Calculated properties

| formula | symmetry | functional | remark | result |
|---|---|---|---|---|
| GaBSb2 | P3m1 | LDA | - | unit cell volume 89.47 Å³; number of formula units Z 1 |
| SiTe2 | Pa-3 | r²SCAN+rVV10 | - | unit cell volume 309.1 Å³; number of atoms in the cell 12 |
| RbCaV3O9 | P-6c2 | PBE+U | - | conventional cell volume (Z = 2) 531.7 Å³; volume per atom 18.99 Å³ |
| Ba2Hg | I4/mmm | r²SCAN | - | unit cell volume 274.3 Å³; number of atoms in the cell 6; volume per atom 45.72 Å³ |
| TlGaO<sub>2</sub> | P2<sub>1</sub>/m | r²SCAN | - | volume of the unit cell 128.3 Å³; number of formula units Z 2; volume per atom 16.04 Å³ |
| Ta<sub>2</sub>W<sub>2</sub>Mo<sub>3</sub> | C2/m | r²SCAN | - | unit cell volume 228.8 Å³; number of atoms in the cell 14; volume per atom 16.34 Å³ |
| YRhAu<sub>2</sub> | I-4m2 | PBEsol | - | unit cell volume 142.5 Å³; number of formula units Z 2; volume per atom 17.82 Å³ |
| InGa<sub>2</sub>S<sub>4</sub> | Pm | r²SCAN+D3(BJ) | - | volume of the conventional unit cell 283.0 Å³; number of formula units Z 2; volume per atom 20.22 Å³ |
| NbMoS<sub>2</sub>Se<sub>2</sub> | P-6m2 | GFN1-xTB (tight binding) | doubtful: it relaxed to a cell whose proportions differ from the given one's by over 8% | conventional cell volume (6 atoms) 105.7 Å³ |
| IrSiO4 | P21 | r²SCAN | - | unit cell volume (Z = 12) 846.7 Å³ |
| SrCaAu<sub>2</sub>Zn<sub>2</sub> | P-3m1 | PBEsol | - | unit cell volume 135.6 Å³; number of formula units Z 1 |
| BiTeBr | Pnma | r²SCAN+rVV10 | - | unit-cell volume 411.8 Å³; number of formula units Z 4 |
| Zr<sub>2</sub>TaSe<sub>6</sub> | C2/m | r²SCAN+D3(BJ) | - | unit-cell volume 445.3 Å³; number of formula units Z 2 |
| InAl2PAs2 | I-4m2 | PBEsol | - | volume of the unit cell (12 atoms) 283.6 Å³ |
| BiTaS<sub>2</sub> | P6<sub>3</sub>/mmc | r²SCAN+rVV10 | - | volume of the conventional unit cell 171.7 Å³; number of formula units Z 2 |
| AgZn<sub>2</sub>(AsO<sub>4</sub>)<sub>2</sub> | P-1 | r²SCAN | - | volume of the unit cell (13 atoms) 164.5 Å³ |